{"formula": "ZnAlON", "sg": "P3m1, #156", "xc": "Slack's formula on r2SCAN's elastic constants", "κ_lat at 300 K from Slack's equation [W/(m K)]": 24.4}